[r²SCAN] delta-AuSn: square root of the mean-square Fermi velocity = 1.23 ×10⁶ m/s, Allen–Dynes logarithmically averaged phonon energy = 6.7 meV, Allen–Dynes root-mean-square phonon frequency ω2 = 8.8 meV, λ⟨ω²⟩ = 42 meV², λ-weighted median phonon energy = 5.6 meV, ħω_max = 21 meV
[PBEsol with spin–orbit coupling] Th2Tl (I4/mcm): square root of the mean-square Fermi velocity = 0.36 ×10⁶ m/s, Allen–Dynes logarithmically averaged phonon energy = 7.8 meV, Allen–Dynes root-mean-square phonon frequency ω2 = 8.7 meV, λ⟨ω²⟩ = 31 meV², λ-weighted median phonon energy = 8.0 meV, ħω_max = 17 meV